First-principles data

Cu$_{13}$Ge$_2$ [#2] / DFT-r2SCAN / 24 component of the elastic stiffness tensor in Voigt notation -0.6 GPa / 25 component of the elastic stiffness tensor in Voigt notation -0.4 GPa / 26 component of the elastic stiffness tensor in Voigt notation -3.9 GPa / 34 component of the elastic stiffness tensor in Voigt notation -1.5 GPa / 35 component of the elastic stiffness tensor in Voigt notation -3.6 GPa / 36 component of the elastic stiffness tensor in Voigt notation 23.2 GPa
Mg2FeMoO6 [P1, triclinic] / r2SCAN+U / 44 component of the elastic stiffness tensor in Voigt notation 39.2 GPa / 55 component of the elastic stiffness tensor in Voigt notation 57.7 GPa / 66 component of the elastic stiffness tensor in Voigt notation 75.5 GPa / 14 component of the elastic stiffness tensor in Voigt notation 1.6 GPa / 15 component of the elastic stiffness tensor in Voigt notation 4.1 GPa / 16 component of the elastic stiffness tensor in Voigt notation 2.3 GPa
Cu$_2$MgSnTe$_4$ [#121] / r2SCAN+rVV10 / 11 component of the elastic stiffness tensor in Voigt notation 64.7 GPa / 12 component of the elastic stiffness tensor in Voigt notation 42.4 GPa / 13 component of the elastic stiffness tensor in Voigt notation 41.7 GPa / 33 component of the elastic stiffness tensor in Voigt notation 68.5 GPa / 44 component of the elastic stiffness tensor in Voigt notation 25.8 GPa / 66 component of the elastic stiffness tensor in Voigt notation 28.6 GPa
RhCu6Au [P4/mmm] / DFT-r2SCAN / 11 component of the elastic stiffness tensor in Voigt notation 212 GPa / 12 component of the elastic stiffness tensor in Voigt notation 154 GPa / 13 component of the elastic stiffness tensor in Voigt notation 155 GPa / 33 component of the elastic stiffness tensor in Voigt notation 212 GPa / 44 component of the elastic stiffness tensor in Voigt notation 82.3 GPa / 66 component of the elastic stiffness tensor in Voigt notation 84.3 GPa
Pt$_2$O$_2$F$_3$ [#15] / DFT-r2SCAN / 46 component of the elastic stiffness tensor in Voigt notation -10.7 GPa
NiInSb [#216] / DFT-r2SCAN / 11 component of the elastic stiffness tensor in Voigt notation 155 GPa / 12 component of the elastic stiffness tensor in Voigt notation 63.4 GPa / 44 component of the elastic stiffness tensor in Voigt notation 33.2 GPa
Ba$_7$Rh(BO$_3$)$_6$ [#148] / DFT-r2SCAN / 15 component of the elastic stiffness tensor in Voigt notation 1.8 GPa
V$_5$C$_2$ [#15] / DFT-r2SCAN / 44 component of the elastic stiffness tensor in Voigt notation 142 GPa / 55 component of the elastic stiffness tensor in Voigt notation 114 GPa / 66 component of the elastic stiffness tensor in Voigt notation 96.4 GPa / 15 component of the elastic stiffness tensor in Voigt notation 3.6 GPa / 25 component of the elastic stiffness tensor in Voigt notation 14.9 GPa / 35 component of the elastic stiffness tensor in Voigt notation -9.2 GPa
Mg$_3$Rh$_3$Sn [#166] / DFT-r2SCAN / 11 component of the elastic stiffness tensor in Voigt notation 231 GPa / 12 component of the elastic stiffness tensor in Voigt notation 80.1 GPa / 13 component of the elastic stiffness tensor in Voigt notation 71.6 GPa / 33 component of the elastic stiffness tensor in Voigt notation 177 GPa / 44 component of the elastic stiffness tensor in Voigt notation 64.2 GPa / 14 component of the elastic stiffness tensor in Voigt notation 1.5 GPa
NaBrO4·H2O [C2/c, no. 15] / DFT-r2SCAN / 46 component of the elastic stiffness tensor in Voigt notation 1.1 GPa
zinc pyrophosphate [#2] / DFT-r2SCAN / 11 component of the elastic stiffness tensor in Voigt notation 171 GPa / 12 component of the elastic stiffness tensor in Voigt notation 122 GPa / 13 component of the elastic stiffness tensor in Voigt notation 59.9 GPa / 22 component of the elastic stiffness tensor in Voigt notation 226 GPa / 23 component of the elastic stiffness tensor in Voigt notation 104 GPa / 33 component of the elastic stiffness tensor in Voigt notation 120 GPa
CuBeGaSe3 [Cm] / DFT-r2SCAN / 46 component of the elastic stiffness tensor in Voigt notation -10.1 GPa
Y4PTe3 [Cmmm] / r2SCAN+rVV10 / 11 component of the elastic stiffness tensor in Voigt notation 120 GPa / 12 component of the elastic stiffness tensor in Voigt notation 27.0 GPa / 13 component of the elastic stiffness tensor in Voigt notation 66.4 GPa / 22 component of the elastic stiffness tensor in Voigt notation 155 GPa / 23 component of the elastic stiffness tensor in Voigt notation 23.1 GPa / 33 component of the elastic stiffness tensor in Voigt notation 125 GPa
TiCoZn [#99] / DFT-r2SCAN / 11 component of the elastic stiffness tensor in Voigt notation 207 GPa / 12 component of the elastic stiffness tensor in Voigt notation 94.1 GPa / 13 component of the elastic stiffness tensor in Voigt notation 98.0 GPa / 33 component of the elastic stiffness tensor in Voigt notation 197 GPa / 44 component of the elastic stiffness tensor in Voigt notation 85.4 GPa / 66 component of the elastic stiffness tensor in Voigt notation 97.5 GPa
Pd$_3$AuSn$_2$ [#164] / DFT-r2SCAN / 11 component of the elastic stiffness tensor in Voigt notation 183 GPa / 12 component of the elastic stiffness tensor in Voigt notation 142 GPa / 13 component of the elastic stiffness tensor in Voigt notation 105 GPa / 33 component of the elastic stiffness tensor in Voigt notation 180 GPa / 44 component of the elastic stiffness tensor in Voigt notation 18.0 GPa / 14 component of the elastic stiffness tensor in Voigt notation 8.9 GPa
PdGeSbO$_6$ [#15] / DFT-r2SCAN / 46 component of the elastic stiffness tensor in Voigt notation -11.5 GPa
Ba$_8$AgO$_2$ [#15] / r2SCAN+rVV10 / 46 component of the elastic stiffness tensor in Voigt notation 0.6 GPa
Ce$_2$Mo$_2$C$_3$ [#12] / DFT-r2SCAN / 44 component of the elastic stiffness tensor in Voigt notation 93.7 GPa / 55 component of the elastic stiffness tensor in Voigt notation 99.5 GPa / 66 component of the elastic stiffness tensor in Voigt notation 97.0 GPa / 15 component of the elastic stiffness tensor in Voigt notation 15.1 GPa / 25 component of the elastic stiffness tensor in Voigt notation -8.1 GPa / 35 component of the elastic stiffness tensor in Voigt notation 22.9 GPa
YAu$_2$Sb [#139] / DFT-r2SCAN / 11 component of the elastic stiffness tensor in Voigt notation 120 GPa / 12 component of the elastic stiffness tensor in Voigt notation 78.2 GPa / 13 component of the elastic stiffness tensor in Voigt notation 85.9 GPa / 33 component of the elastic stiffness tensor in Voigt notation 116 GPa / 44 component of the elastic stiffness tensor in Voigt notation 25.1 GPa / 66 component of the elastic stiffness tensor in Voigt notation 28.1 GPa
CaZn4Ga3 [P4/mmm] / DFT-r2SCAN / 11 component of the elastic stiffness tensor in Voigt notation 122 GPa / 12 component of the elastic stiffness tensor in Voigt notation 25.1 GPa / 13 component of the elastic stiffness tensor in Voigt notation 51.4 GPa / 33 component of the elastic stiffness tensor in Voigt notation 114 GPa / 44 component of the elastic stiffness tensor in Voigt notation 27.6 GPa / 66 component of the elastic stiffness tensor in Voigt notation 20.4 GPa
Pd$_4$CuSn [#12] / DFT-r2SCAN / 46 component of the elastic stiffness tensor in Voigt notation -16.1 GPa
Ag$_5$In [#12] / DFT-r2SCAN / 11 component of the elastic stiffness tensor in Voigt notation 146 GPa / 12 component of the elastic stiffness tensor in Voigt notation 79.1 GPa / 13 component of the elastic stiffness tensor in Voigt notation 68.2 GPa / 22 component of the elastic stiffness tensor in Voigt notation 141 GPa / 23 component of the elastic stiffness tensor in Voigt notation 69.5 GPa / 33 component of the elastic stiffness tensor in Voigt notation 152 GPa
scandium carbodiimide [#167] / DFT-r2SCAN / 11 component of the elastic stiffness tensor in Voigt notation 92.6 GPa / 12 component of the elastic stiffness tensor in Voigt notation 51.0 GPa / 13 component of the elastic stiffness tensor in Voigt notation 71.6 GPa / 33 component of the elastic stiffness tensor in Voigt notation 366 GPa / 44 component of the elastic stiffness tensor in Voigt notation 24.2 GPa / 14 component of the elastic stiffness tensor in Voigt notation 1.9 GPa
Sr$_2$AuRhO$_6$ [#12] / DFT-r2SCAN / 44 component of the elastic stiffness tensor in Voigt notation 77.0 GPa / 55 component of the elastic stiffness tensor in Voigt notation 22.3 GPa / 66 component of the elastic stiffness tensor in Voigt notation 7.2 GPa / 15 component of the elastic stiffness tensor in Voigt notation -3.4 GPa / 25 component of the elastic stiffness tensor in Voigt notation 4.0 GPa / 35 component of the elastic stiffness tensor in Voigt notation 26.3 GPa